First-principles data

With r2SCAN+rVV10, we obtain for a bilayer with WSi2N4 on top of HfSe2 a binding energy of 16.76 meV/Å², a spacing of 3.383 Å and an interface dipole of -0.118 eV.
With DFT-PBEsol, we obtain for orthorhombic Ba2Ti3MnAs4O2 [Fmmm, No. 69] a net moment of 0.3 μB/atom.
Calculations on conduction electrons in orthorhombic BiMg2VO6 [Cmcm, No. 63] with r2SCAN with spin–orbit coupling yield a highest power factor over relaxation time (300 K) of 10 ×10¹⁰ W/(m K² s), a highest power factor over relaxation time (600 K) of 18 ×10¹⁰ W/(m K² s) and a highest power factor over relaxation time (900 K) of 21 ×10¹⁰ W/(m K² s).
Calculations on cubic PuAl3 [Pm-3m, No. 221] with HSE12s (remark: not the ground state; doubtful) yield a density of states within about 0.2 eV of the Fermi level of 0.929 states/eV per atom, a spin polarisation near the Fermi level of 59.99 % and a largest spin moment on one atom of 4.743 μB.